First-principles data

DFT (r2SCAN) predicts that NpPaNa$_2$O$_6$ (space group #14) has an absolute value of the spin moment μ$_S$ at the Np site (SOC included) of 1.66 μB and a total spin magnetic moment with spin-orbit coupling of 1.87 μB per formula unit. DFT (PBEsol) gives SnVO$_4$ (space group #31) a shear modulus (VRH average) of 44.30 GPa, a polycrystalline Young's modulus (Hill) of 109.2 GPa, a highest spin moment of any atom of 0.866 μB, a Poisson's ratio (Voigt–Reuss–Hill average) of 0.232, a longitudinal wave velocity of the polycrystalline aggregate of 4.878 km s⁻¹ and an isotropic aggregate V$_S$ of 2.882 km s⁻¹. DFT (r2SCAN) gives Al$_2$CaGeO$_6$ (space group #15) a bandgap (r2SCAN, SOC not included) of 4.12 eV. r2SCAN+rVV10 with HSE06 band edges gives hexagonal Mo$_2$GaC (10-10) on an orthorhombic YF$_3$ (010) substrate (remark: this method failed a lab check: a barrier's change between two metals on one substrate) an electron Schottky barrier of 2.98 eV and a hole Schottky barrier of 7.33 eV.